First-principles data

[r2SCAN+DMFT at 600 K with no U on the anions and a fixed double counting, paramagnetic, from the conductivity under 0.5 eV] tetragonal Fe3Te (P4/nmm), double counting: fixed, bands: r2scan, kelvin: 600, wavelength: 5000: DMFT plasma frequency from the optical conductivity below 0.5 eV = 3.32 eV
[r2SCAN+rVV10] orthorhombic Rb5Te2I2 (Cmce): total magnetic moment per atom = 0.11 Bohr magnetons per atom
[DFT (r2SCAN)] tetragonal YbPd2Ge2 (I4/mmm): Yb 5d partial density of states at the Fermi level per eV per Yb atom = 0.60, Yb 4f partial density of states at the Fermi level per eV per Yb atom = 1.37, Pd 4d partial density of states at the Fermi level per eV per Pd atom = 0.42, Ge 4s partial density of states at the Fermi level per eV per Ge atom = 0.046, Ge 4p partial density of states at the Fermi level per eV per Ge atom = 0.52
[HSEsol] MgZn2SSe2 (P3m1): calculated smallest valence-to-conduction band gap at the same k-point = 2.434 eV
[r2SCAN+rVV10] monoclinic K2Cu2MnTe4 (C2/m): total magnetic moment per atom = 0.40 Bohr magnetons per atom
[DFT (r2SCAN)] hexagonal Zr4InSnC2 (P-6m2): 5s orbital population per Sn atom (occupied states) = 1.4, centroid of the occupied Sn 5s PDOS (E_F = 0) = -7.66 eV, 5p orbital population per Sn atom (occupied states) = 2.8, centroid of the occupied Sn 5p PDOS (E_F = 0) = -3.00 eV, 2p orbital population per C atom (occupied states) = 3.3, centroid of the occupied C 2p PDOS (E_F = 0) = -3.39 eV
[DFT (r2SCAN)] β-gallium oxide (C2/m), F-Fe pair (F_O–Fe_Ga): transition level ε(2+/+) measured from the VBM = 0.17 eV, transition level ε(+/0) measured from the VBM = 2.50 eV
[DFT (r2SCAN)] monoclinic Pd2Pt8Ge (C2/m): interband ε_2 at 0.5 eV = 171, interband ε_2 at 0.75 eV = 99, interband ε_2 at 1 eV = 76, interband ε_2 at 1.25 eV = 55, interband ε_2 at 1.5 eV = 39, interband ε_2 at 2 eV = 26